First-principles data

When Al5SiO9.5 (alloy, mullite, Pbam) is measured, the bulk modulus is 171 GPa (single crystal, 298 K, derived from single-crystal elastic constants, Brillouin spectroscopy). Calculations on Al10Si2O19 (Cmc21) with r2SCAN yield a bulk elastic modulus of 167 GPa.
With r2SCAN, we obtain for trigonal VSi3C3H2S2 (No. 156) a volume per atom of 12.6 Å³ per atom.
Calculations on rhombohedral ScSr2SbO6 (No. 148) with HSE06 yield an elastic stiffness c44 of -155.8 GPa.
Calculations on chlorine incorporated on the oxygen sublattice in monoclinic NbLuO4 (No. 13) (site 4g at 0.25 0.07 0.59) with r2SCAN with HSE06 band edges (remark: further charges may be stable) yield a zero-phonon energy for hole capture at a centre of charge 0 of 3.95 eV, a reorganisation energy λ for hole capture by a centre of charge 0 of 0.73 eV, an average phonon energy for hole capture in charge state 0 of 73 meV, a lower bound on the HR factor for hole capture at charge 0 of 10.0, a classical barrier height Eb for nonradiative h⁺ capture at q = 0 of 3.55 eV and a PL band maximum ħω_max for radiative capture of a VBM hole in charge state 0 of 3.22 eV.
With r2SCAN, we obtain for Y3Ir2Si4 (C2/m) (remark: metallic, and in good metals electrons carry most of the heat) a ratio of bulk to shear moduli (K/G) of 1.75, a longitudinal sound velocity vL of 5.38 km s⁻¹, a transverse sound velocity of 3.06 km s⁻¹, an average speed of sound of 3.40 km s⁻¹, a ΘD of 382 K and a glass limit of κ_lat of 0.91 W/m-K.
With HSE12, we obtain for rhombohedral Mo2VN3 (No. 155) a calculated band-gap energy of 0.00 eV.
With r2SCAN, we obtain for rhombohedral ZnBaO2 (No. 166) a ΔHf of -2.11 eV per atom.
With r2SCAN+rVV10, we obtain for Pm-3m MgAg(100) on Fm-3m TaN(100), fit 2 a work of separation of 1.54 J/m^2, a shortest interfacial contact distance of 2.46 Å and a work function of MgAg minus that of TaN of 1.15 eV.
Calculations on orthorhombic OsLa3O7 (No. 63) with r2SCAN and HSE06 yield a frequency of the most intense IR-active phonon of 251 1/cm, an integrated IR intensity (strongest peak) of 1893 km/mol, a combined IR intensity of all vibrational modes of 13125 km/mol and an ωLO,max of 693 1/cm.
With r2SCAN+rVV10, we obtain for monoclinic Ag2BaGeSe2S2 (No. 5) a me*[010] of 0.31 m₀, an electron m* at 12° relative to the a–b plane normal of 0.38 m₀ and an electron effective mass along a direction 12° from [100] of 0.41 m₀.
With r2SCAN, we obtain for orthorhombic MoW3Si8 (No. 65) (+2.4% biaxial strain in the (010) plane) a longest Si–neighbour distance in the first coordination sphere of 2.677 Å and an εzz (z normal to the (010) plane) of -0.727 %.
With r2SCAN, we obtain for cubic Zn4AgMg (No. 216) an interband part of Im ε(ω) at a photon energy of 0.5 eV of 26, an interband part of Im ε(ω) at a photon energy of 0.75 eV of 21, an interband part of Im ε(ω) at a photon energy of 1 eV of 26, an interband part of Im ε(ω) at a photon energy of 1.25 eV of 46, an interband part of Im ε(ω) at a photon energy of 1.5 eV of 54 and an interband part of Im ε(ω) at a photon energy of 2 eV of 45.
Calculations on Li3Cu2Ge2 (R-3m) with r2SCAN yield a zz component of the Cu electric-field-gradient tensor in its principal axis system of 3.51 ×10²¹ V/m², an asymmetry parameter of the electric field gradient at Cu of 0.00, a magnitude of e²qQ/h at the Cu site of 18.7 MHz, a max. NQR freq. (Cu) of 9.33 MHz, a zz component of the Ge electric-field-gradient tensor in its principal axis system of 12.7 ×10²¹ V/m² and an asymmetry parameter of the electric field gradient at Ge of 0.00.
Calculations on tetragonal InPtPd4Ge (No. 123) with r2SCAN yield a shear modulus μ of 57.8 GPa, an elastic modulus (E) of 156 GPa, a Poisson's ratio of 0.35, a crystal density of 11.9 g cm⁻³, a bulk modulus of 170 GPa and a universal elastic anisotropy index of 0.34.
Calculations on orthorhombic AlSc3C4 (No. 71) with r2SCAN yield a Fermi-level DOS projected onto Sc 3d orbitals (per eV per Sc atom) of 0.25, a Fermi-level DOS projected onto Al 3p orbitals (per eV per Al atom) of 0.030 and a Fermi-level DOS projected onto C 2p orbitals (per eV per C atom) of 0.21.
With GLLB-SC, we obtain for FeSi-type RuGe a calculated Eg,dir − Eg (GLLB-SC) of 0.14 eV.
Calculations on the SrNb2O6(010)/HfPdSn(110) interface with r2SCAN+rVV10 yield a work of separation of 1.62 J/m^2, a shortest interfacial contact distance of 1.97 Å and an interface dipole Δ of -0.88 eV.
Calculations on tetragonal IrNiRu (No. 107) with TM yield a ΔHf of 0.06 eV per atom.
With r2SCAN, we obtain for a neutral Sc vacancy in ScSeS (C2/m) (36-atom cell, from the pure elements) a defect formation enthalpy ΔHf of 6.66 eV.
Calculations on C10H14N4O2 (Cc) with r2SCAN+rVV10 yield an electron effective mass m* of 3.40 m₀.
Calculations on La2Ir2Ni (Immm) with SCAN (remark: doubtful: it includes the strain energy of another functional's geometry) yield a ΔHf of -0.67 eV per atom.
With PBEsol, we obtain for orthorhombic InCu3BaS4 (No. 40) (remark: doubtful) a hole conductivity effective mass (directional harmonic mean) of 0.547 m₀.
With r2SCAN, we obtain for Ti(TeO3)2 (P21/c) (remark: without LO-TO splitting) a maximum zone-center phonon frequency (no LO-TO splitting) of 861 1/cm.
With r2SCAN, we obtain for orthorhombic AlCuTi (No. 74) a logarithmic volume derivative of the magnetic moment of 0.69 and a bulk modulus of 133 GPa.